Simulation summary

When HfZr3N4 [Cmmm] is calculated with DFT (PBEsol), the V/N is 11.7 Å^3/atom.